{"compound": "keithconnite (Pd₂₀Te₇)", "method": "r²SCAN", "cell volume V (hexagonal axes) [Å³]": 1394, "number of atoms in the cell": 81}
{"compound": "ThPtAl₄Ge₂ (thorium platinum aluminum germanide)", "space_group": "R3̄m, no. 166", "method": "r²SCAN", "conventional cell volume (hexagonal axes, Z = 3) [Å³]": 482.4}
{"compound": "fcc Mo", "method": "PET-MAD-S 1.6 (machine-learned potential)", "cell volume (4 atoms) [Å³]": 63.85}
{"compound": "Cs₂LiAuCl₆ (cesium lithium gold chloride)", "space_group": "C2/m, no. 12", "method": "r2SCAN+rVV10", "volume of the unit cell (Z = 2) [Å³]": 554.2}
{"compound": "NbMo₂CrN₄ (niobium molybdenum chromium nitride)", "space_group": "P2/m, no. 10", "method": "PBEsol", "volume of the conventional unit cell (Z = 1) [Å³]": 76.49}
{"compound": "Fe3O2F5", "space_group": "P21/c", "method": "r2SCAN+U", "unit-cell volume [Å³]": 465.2, "number of formula units Z": 4, "volume per atom [Å³]": 11.63}
{"compound": "NbNi₂Pt₃Al₂ intermetallic", "space_group": "P3m1, no. 156", "method": "PBEsol", "unit-cell volume [Å³]": 113.9, "number of formula units Z": 1, "volume per atom [Å³]": 14.24}
{"compound": "YRuH₆ (yttrium ruthenium hydride)", "space_group": "C2/m, no. 12", "method": "r²SCAN", "unit cell volume (16 atoms) [Å³]": 127.7, "volume per atom [Å³]": 7.981}
{"compound": "Ni₆PtO₈ (nickel platinum oxide)", "space_group": "Fm3̄m, no. 225", "method": "r2SCAN+U", "conventional cell volume (60 atoms) [Å³]": 597.0, "volume per atom [Å³]": 9.950}
{"compound": "Ti₂V₂C₃N", "space_group": "R3̄m, no. 166", "method": "PBEsol", "cell volume (hexagonal axes) [Å³]": 219.3, "number of atoms in the cell": 24}
{"compound": "WPdSi (tungsten palladium silicide)", "space_group": "Pnma, no. 62", "method": "PBE", "volume of the unit cell [Å³]": 177.3, "number of atoms in the cell": 12}
{"compound": "SnCl₃ (tin chloride)", "space_group": "P312, no. 149", "method": "r2SCAN+rVV10", "volume of the conventional unit cell [Å³]": 216.3, "number of formula units Z": 2}
{"compound": "fluorite-type MgF₂", "space_group": "Fm3̄m, no. 225", "method": "PET-OMat-S (machine-learned potential)", "volume of the unit cell (12 atoms) [Å³]": 124.9, "volume per atom [Å³]": 10.41}
{"compound": "CoSi₂ (cobalt silicide)", "space_group": "I4/mcm, no. 140", "method": "GFN1-xTB (tight binding)", "unit cell volume (12 atoms) [Å³]": 156.8}
{"compound": "Mn₅Ni intermetallic", "space_group": "P6̄2m, no. 189", "method": "MEAM (force field)", "volume of the unit cell [Å³]": 73.44, "number of formula units Z": 1}
{"compound": "NiTiO₃ (nickel titanium oxide)", "space_group": "R3c, no. 161", "method": "r2SCAN+U", "unit cell volume (hexagonal axes, Z = 6) [Å³]": 303.3}
{"compound": "YMgIn3SnN6", "space_group": "P21", "method": "r²SCAN", "conventional cell volume (24 atoms) [Å³]": 370.3}
{"compound": "MnHfBr₆ (manganese hafnium bromide)", "space_group": "R3̄, no. 148", "method": "HSE06", "unit cell volume (hexagonal axes, 24 atoms) [Å³]": 712.9}
{"compound": "CsCl-type TaMo", "method": "PBEsol", "cell volume V (2 atoms) [Å³]": 32.68}
{"compound": "W2ZnSe4", "space_group": "Fd-3m", "method": "r²SCAN", "unit cell volume (Z = 8) [Å³]": 1169}
{"compound": "ordered Ge₀.₁₂₅Si₀.₈₇₅", "space_group": "P4̄3m, no. 215", "method": "PBE", "cell volume (8 atoms) [Å³]": 166.3}
{"compound": "Y4N3", "space_group": "I4/mmm", "method": "r2SCAN+SOC", "volume of the unit cell (14 atoms) [Å³]": 237.7, "volume per atom [Å³]": 16.98}
{"compound": "GaB₂P₃", "space_group": "P3m1, no. 156", "method": "PBEsol", "volume of the conventional unit cell [Å³]": 84.80, "number of atoms in the cell": 6}
{"compound": "Nb4ZnC2As", "space_group": "P-6m2", "method": "PBEsol", "unit cell volume (8 atoms) [Å³]": 113.0}
{"compound": "NaLiYScSeS₃", "space_group": "R3m, no. 160", "method": "r²SCAN", "unit cell volume (hexagonal axes, 24 atoms) [Å³]": 503.3}
{"compound": "KTaO3", "space_group": "Pm-3m", "method": "PET-OMAD-S (machine-learned potential)", "unit cell volume (Z = 1) [Å³]": 63.29}
{"compound": "AuSbO₂", "space_group": "R3̄m, no. 166", "method": "r²SCAN", "volume of the unit cell (hexagonal axes) [Å³]": 195.1, "number of atoms in the cell": 12, "volume per atom [Å³]": 16.26}
{"compound": "ScMoO₃ (scandium molybdenum oxide)", "space_group": "R3c, no. 161", "method": "r2SCAN+U", "unit-cell volume (hexagonal axes) [Å³]": 357.0, "number of atoms in the cell": 30}
{"compound": "Cd₆S₃SeTe₂", "space_group": "P3m1, no. 156", "method": "PW91", "volume of the conventional unit cell (Z = 1) [Å³]": 352.0, "volume per atom [Å³]": 29.33}
{"compound": "Cs2WO4", "space_group": "Pnma", "method": "r²SCAN", "cell volume [Å³]": 657.7, "number of formula units Z": 4}
{"compound": "HfV₅ intermetallic", "space_group": "Cmmm, no. 65", "method": "PBEsol", "unit-cell volume (Z = 2) [Å³]": 172.1, "volume per atom [Å³]": 14.34}
{"compound": "CdIn₄As₄Te", "space_group": "C2/m, no. 12", "method": "r2SCAN+rVV10", "cell volume (Z = 4) [Å³]": 1162, "volume per atom [Å³]": 29.05}